Calculated properties

monoclinic Nb$_{2}$VCN$_{2}$ (Cm, monoclinic) by DFT (PBEsol) (remark: without LO-TO splitting) → highest Γ-point phonon frequency 672 cm^-1
orthorhombic CuGaSeS (I2$_{1}$2$_{1}$2$_{1}$, orthorhombic) by HSE06 hybrid DFT → high-frequency relative permittivity 7.08, optical refractive index 2.66, birefringence 0.005, R (below E$_{g}$) 0.206, electronic polarizability α$_{e}$ 12.9 Å³ per formula unit